DFT results

Formula  Space group  Functional  Result
Ti3W2MoB4  No. 38  r²SCAN  unit cell volume (20 atoms) 228.0 Å³; volume per atom 11.40 Å³
Cs2NaSbCl6 double perovskite  No. 225  optB88-vdW  unit-cell volume 1254 Å³; number of atoms in the cell 40; volume per atom 31.34 Å³
IrSeBr  P63mc  r²SCAN+rVV10  cell volume (Z = 2) 136.7 Å³; volume per atom 22.78 Å³
CuSbSeTe  No. 156  GGA-PBE  cell volume V 104.4 Å³; number of atoms in the cell 4; volume per atom 26.09 Å³
Cs3BiF6  No. 225  r²SCAN+rVV10  conventional cell volume (Z = 4) 1003 Å³; volume per atom 25.07 Å³
Cs2MoO2Cl4  No. 44  GGA-PBE  conventional cell volume 557.5 Å³; number of atoms in the cell 18
CuNbO3  No. 148  PET-OMat-S+D3(BJ) (machine-learned potential)  cell volume (hexagonal axes) 341.6 Å³; number of atoms in the cell 30
orthorhombic ZnGeN2  No. 33  HSE  volume of the conventional unit cell (Z = 4) 181.9 Å³
Ti3CrRu8GaGe3  No. 221  r²SCAN  conventional cell volume (16 atoms) 218.7 Å³; volume per atom 13.67 Å³
Li3AgSi2O6  No. 4  HSE  volume of the conventional unit cell 264.9 Å³; number of formula units Z 2; volume per atom 11.04 Å³
Zn2SiO4-III  No. 62  r²SCAN  volume of the conventional unit cell (Z = 4) 346.6 Å³
Fe3Ni5  No. 65  SevenNet-l3i5 (machine-learned potential)  volume of the unit cell 178.3 Å³; number of formula units Z 2